First-principles data

10^17.7 cm⁻³ Mg-doped CuGaO2 from growth at 625 °C, Cu share 1 and anion share 1 by r2SCAN → log₁₀ of the free-hole density n_h in cm⁻³ 18.94, acceptor ionization energy 0.452 eV, log₁₀ of the charge carried by compensating defects in e per cm³ 12.69, supersaturation in energy terms -0.875 eV
FeB-type MnB (Pnma, #62) by r²SCAN → mass per unit volume 6.56 g/cm3, energy relative to the most stable decomposition products -81 meV per atom, E_coh 5.18 eV per atom, electronic density of states at the Fermi level N(E_F) 0.19 per eV per atom [lab value: density = 6.32 g/cm³ (X-ray)]